Computed values

Task: estimate the r2SCAN+rVV10 result for CaGe2P2 in R-3m.
Answer: volume of the conventional unit cell (hexagonal axes, 15 atoms) 306.4 Å³

Task: estimate the r2SCAN meta-GGA result for YAsO3 in P2_1/m.
Answer: conventional cell volume 125.6 Å³ and number of atoms in the cell 10

Q: What does r2SCAN meta-GGA give for Sc3In2GaN6 in C2/m?
A: The unit cell volume is 276.6 Å³, the number of atoms in the cell is 24 and the volume per atom is 11.53 Å³.

Task: estimate the MS-PBEl result for Ti2GeN in P63/mmc.
Answer: cell volume V (Z = 2) 102.6 Å³

Task: estimate the r2SCAN+D4 result for LiOH·3H2O in Cc.
Answer: unit cell volume (48 atoms) 389.8 Å³

Q: What does r2SCAN meta-GGA give for hexagonal GdInO3?
A: The unit cell volume is 432.0 Å³ and the number of atoms in the cell is 30.

Q: What does B3LYP give for IrS2 in Pnma?
A: The unit cell volume (24 atoms) is 419.0 Å³.

Task: estimate the PET-OMAD-S (machine-learned potential) result for In5Sn2 in C2/m.
Answer: cell volume V 362.4 Å³, number of formula units Z 2 and volume per atom 25.89 Å³

Q: What does PET-MAD-S 1.6 (machine-learned potential) give for CaY2SnN in P4/mmm?
A: The unit cell volume is 111.3 Å³, the number of atoms in the cell is 5 and the volume per atom is 22.26 Å³.

Q: What does r2SCAN meta-GGA give for Rh3Pt5 in Cmmm?
A: The unit-cell volume (16 atoms) is 236.2 Å³.

Q: What does BLYP give for Pb3Ti2SnO9 in Cm?
A: The unit-cell volume is 467.9 Å³ and the number of atoms in the cell is 30.

Q: What does GGA-PBEsol give for LaFe2Ge2 in I4/mmm?
A: The volume of the unit cell (Z = 2) is 166.7 Å³ and the volume per atom is 16.67 Å³.

Q: What does r2SCAN meta-GGA give for Zr4Mo4Si3Ge in Pm?
A: The unit cell volume (12 atoms) is 204.1 Å³.

Task: estimate the GGA-PBEsol result for HfTi2ZrO8 in Imm2.
Answer: cell volume 274.5 Å³ and number of formula units Z 2

Q: What does LAK give for layered perovskite Sr2RuO4 in I4/mmm?
A: The conventional cell volume (14 atoms) is 198.4 Å³.

Task: estimate the PET-OMat-S (machine-learned potential) result for TaW2Mo in C2/c.
Answer: volume of the conventional unit cell 264.0 Å³ and number of formula units Z 4

Q: What does r2SCAN meta-GGA give for Mg6RhPt5 in Cmmm?
A: The unit cell volume (24 atoms) is 365.2 Å³.

Task: estimate the GGA-PBEsol result for MgCdSTe in R3m.
Answer: volume of the unit cell (hexagonal axes, 12 atoms) 340.1 Å³

Task: estimate the r2SCAN+D3(BJ) result for Ba2SCl2 in P-3m1.
Answer: unit cell volume (5 atoms) 161.6 Å³

Task: estimate the r2SCAN+rVV10 result for PdSiAs in P2_13.
Answer: cell volume V 208.9 Å³ and number of formula units Z 4

Task: estimate the r2SCAN meta-GGA result for CdZnS2 in P-4m2.
Answer: volume of the unit cell 88.83 Å³ and number of atoms in the cell 4

Task: estimate the rVV10 result for C28H16S2 in P2_1/c.
Answer: conventional cell volume 911.7 Å³, number of atoms in the cell 92 and volume per atom 9.910 Å³

Task: estimate the r2SCAN meta-GGA result for BaIrIn4 in Pmma.
Answer: conventional cell volume 307.8 Å³ and number of formula units Z 2

Task: estimate the r2SCAN meta-GGA result for ScRuGe in P-62m.
Answer: volume of the unit cell (Z = 3) 145.0 Å³ and volume per atom 16.11 Å³

Task: estimate the GGA-PBE result for tetragonal PbTiO3 (remark: doubtful: it relaxed to a cell whose proportions differ from the given one's by over 8%).
Answer: conventional cell volume (Z = 1) 70.55 Å³ and volume per atom 14.11 Å³

Q: What does r2SCAN meta-GGA give for Pd6BiTe in P4/mmm?
A: The unit cell volume (8 atoms) is 136.4 Å³.

Task: estimate the DFT-LDA result for MgPt4AgSb in P4/mmm.
Answer: cell volume 115.9 Å³, number of atoms in the cell 7 and volume per atom 16.56 Å³

Q: What does r2SCAN meta-GGA give for Gd2NiRu3 in R-3m?
A: The unit cell volume (hexagonal axes, Z = 3) is 309.6 Å³ and the volume per atom is 17.20 Å³.

Q: What does HSE06 hybrid DFT give for CaHfO3 in Cmcm?
A: The unit cell volume is 249.8 Å³ and the number of formula units Z is 4.

Q: What does GGA-PBEsol give for FeV2Si2 in P4/mbm?
A: The cell volume is 122.8 Å³ and the number of formula units Z is 2.

Q: What does SevenNet-l3i5 (machine-learned potential) give for Zr3O in P6_322?
A: The conventional cell volume is 145.6 Å³ and the number of formula units Z is 2.

Task: estimate the r2SCAN meta-GGA result for ZrSb2 in I4/mcm.
Answer: unit cell volume 293.2 Å³, number of atoms in the cell 12 and volume per atom 24.44 Å³